alpha-quartz SiO₂, (As_Si–C_Si) defect complex; HSE06 hybrid DFT; metastable (0/1+) charge transition level above the VBM 4.20 eV; metastable (0/1+) charge transition level below the CBM 3.58 eV
HfZrO₄ (space group Pc), (Sc_Hf–W_Hf) defect complex, atomically ordered alloy; HSE06 hybrid DFT (remark: some electrons of Sc_Hf–W_Hf(-4) may be the host's own); metastable (4-/3-) charge transition level above the VBM 5.10 eV; metastable (4-/3-) charge transition level below the CBM 0.48 eV